Computed values

At the PBE level, cadmium(II) oxide (F-43m, No. 216) shows a volume of the unit cell (Z = 4) of 135.4 Å³.
According to r2SCAN+U, CuZnNiO₃ (P-1, No. 2) has a volume of the unit cell of 702.0 Å³ and a number of formula units Z of 12.
According to BEEF-vdW, Si₂S₃ (R-3m, No. 166) has a volume of the unit cell (hexagonal axes) of 275.9 Å³ and a number of atoms in the cell of 15.
At the r2SCAN+rVV10 level, Rb2SrPbCl6 (P21/c) shows a volume of the unit cell of 650.6 Å³ and a number of atoms in the cell of 20.
At the PBEsol level, SrAg4CdO4 (C2) (remark: doubtful: it relaxed to a cell whose proportions differ from the given one's by over 8%) shows a volume of the unit cell of 317.3 Å³ and a number of formula units Z of 2.
According to LDA, tetragonal lead titanium oxide (P4mm, No. 99) has a volume of the unit cell of 60.00 Å³ and a number of atoms in the cell of 5.
At the r2SCAN+U+rVV10 level, FeAs2O4 (P42/mbc) shows a volume of the unit cell (28 atoms) of 401.2 Å³ and a volume per atom of 14.33 Å³.
According to r2SCAN, CdZnSn2O6 (R3) has a volume of the unit cell (hexagonal axes, 30 atoms) of 364.5 Å³.
At the r2SCAN level, La₂(SeO₃)₂(SeO₄) (C2/c, No. 15) shows a volume of the unit cell (Z = 4) of 898.2 Å³.
According to r2SCAN, CdAl₆B₁₀ (P-6m2, No. 187) has a volume of the unit cell of 166.1 Å³ and a number of atoms in the cell of 17.
According to r2SCAN, Li₂MgCd₃ (Cmmm, No. 65) has a volume of the unit cell of 227.6 Å³ and a number of formula units Z of 2.
At the r2SCAN level, Ca₃Cu₇Mg₂ (R-3m, No. 166) shows a volume of the unit cell (hexagonal axes) of 632.3 Å³ and a number of formula units Z of 3.
According to optB86b-vdW, alpha-arsenic(II) sulfide has a volume of the unit cell of 785.6 Å³ and a number of atoms in the cell of 32.
At the SevenNet-l3i5 (machine-learned potential) level, BaOs2O6 (P-31m) shows a volume of the unit cell (Z = 1) of 140.3 Å³.
At the r2SCAN0 level, Rb₂HgF₄ (I4/mmm, No. 139) shows a volume of the unit cell (14 atoms) of 283.8 Å³.
According to r2SCAN, Cu₂Zn₃ (Fdd2, No. 43) has a volume of the unit cell of 511.6 Å³, a number of atoms in the cell of 40 and a volume per atom of 12.79 Å³.